DFT results

With r2SCAN+D3(BJ), we obtain for indium suboxide in Pn-3m, no. 224 a unit cell volume of 124.9 Å³ and a number of atoms in the cell of 6.
With r2SCAN, we obtain for PbBi8Ge5O24 in I-4 a unit cell volume (Z = 2) of 1205 Å³ and a volume per atom of 15.86 Å³.
Calculations on the strontium palladium arsenide Sr2Pd6As3 in P-62m, no. 189 with r2SCAN yield a volume of the unit cell of 213.8 Å³, a number of atoms in the cell of 11 and a volume per atom of 19.44 Å³.
Calculations on the scandium palladium arsenide ScPd5As in P4/mmm, no. 123 with r2SCAN yield a volume of the unit cell of 112.1 Å³ and a number of atoms in the cell of 7.
Calculations on beta-mercury sulfide in F-43m, no. 216 with B3LYP yield a unit cell volume (Z = 4) of 220.3 Å³ and a volume per atom of 27.54 Å³.
Calculations on the platinum mercury oxide Pt2Hg2O7 in Fd-3m, no. 227 with PBE yield a unit cell volume (88 atoms) of 1103 Å³ and a volume per atom of 12.54 Å³.
With PBEsol, we obtain for the gallium scandium aluminum nitride GaSc2Al3N6 in P3m1, no. 156 a conventional cell volume (Z = 1) of 113.5 Å³.
Calculations on the Ti-Ir-Zn-Al compound TiIrZnAl in F-43m, no. 216 with PBEsol yield a volume of the conventional unit cell of 226.3 Å³ and a number of atoms in the cell of 16.